{"compound": "Sr2Cu2In", "space_group": "Immm", "method": "r²SCAN", "unit cell volume [Å³]": 255.2, "number of atoms in the cell": 10}
{"compound": "Cu2GeTe3", "space_group": "P31m", "method": "PET-OMat-S (machine-learned potential)", "unit cell volume (Z = 2) [Å³]": 332.8}
{"compound": "Ir", "space_group": "Cmcm", "method": "HSEsol+SOC", "unit cell volume (4 atoms) [Å³]": 55.32, "volume per atom [Å³]": 13.83}
{"compound": "B4Si4Ge4As3P", "space_group": "P2", "method": "r²SCAN", "unit cell volume [Å³]": 268.0, "number of atoms in the cell": 16, "volume per atom [Å³]": 16.75}
{"compound": "Li4SnSiAs4", "space_group": "Amm2", "method": "PBE", "unit cell volume (20 atoms) [Å³]": 425.7}
{"compound": "PbTaS2", "space_group": "P63/mmc", "method": "r²SCAN", "unit cell volume [Å³]": 175.1, "number of atoms in the cell": 8}
{"compound": "ZrSi2O6", "space_group": "C222", "method": "MACE-MPA-0+D3(BJ) (machine-learned potential)", "unit cell volume [Å³]": 310.6, "number of formula units Z": 2}
{"compound": "Bi7Zn16InV8O48", "space_group": "P1", "method": "r²SCAN", "unit cell volume [Å³]": 1030, "number of atoms in the cell": 80}